crystal	symmetry	case	theory	remark	surface energy σ [J m⁻²]
PrCuSn2	Cmcm	(0 1 0) face, outermost layer Sn, subsurface Pr	r2SCAN	-	1.1
Y5SbBi4	Immm	(100) surface, 8.8 Å film	HSE06	doubtful: it includes the strain energy of another functional's geometry	1.0
MgZnBeTe3	P6_1	(21-30) face	r²SCAN+rVV10	-	0.4
Mn4FeGe3	P-31m	(0001) face	r2SCAN	-	1.3
Ca2Cu6P5	I4/mmm	(1 0 5) face	r2SCAN	-	0.8
tin carbide	R-3m	(11-20) face, 5.3 Å film	LDA	doubtful: this method may have relaxed the cell to another structure than the given one	0.9
sodium hydrogen cyanamide	Pbcm	(1 0 2) face	r2SCAN	-	0.2
LiPH2Se2	C2/m	(1 1 -1) face	r2SCAN	-	0.1
Sc3Pt2Ga3	P-62m	(10-10) face, 18.3 Å film	PBEsol	-	1.7
CdP2	Pna21	(011) surface	r²SCAN+rVV10	may be polar	0.8
Tl2Sn2S3	C2/c	(110) surface	r²SCAN+rVV10	-	0.3
Hf2In	I4/mmm	(1 0 3) face, outermost layer Hf2In, subsurface Hf2In	r2SCAN	-	1.5
VTc4Si3	I4/mcm	(0 0 1) face	r2SCAN	-	2.3
ThPtGa	P-62m	(10-10) surface	r2SCAN	-	1.5
Zr2Ti3N5	Immm	(0 1 0) face, 4.4 Å film	r²SCAN+SOC	doubtful: it includes the strain energy of another functional's geometry	1.5
Hf2Co2Zn	Immm	(0 1 0) face, 10.3 Å film	HSE06	doubtful: it includes the strain energy of another functional's geometry	2.1